Ca2Bi in P4/nmm, no. 129 | r2SCAN+rVV10 | energy above the hull (EAH): 56 meV per atom | E_coh: 3.21 eV atom⁻¹ | total density of states (TDOS) at EF: 0.11 per eV per atom | bare Sommerfeld coefficient: 0.81 mJ/(mol K²) | volumetric mass density: 4.95 g/cc | ΔHf (incl. SOC): -0.858 eV atom⁻¹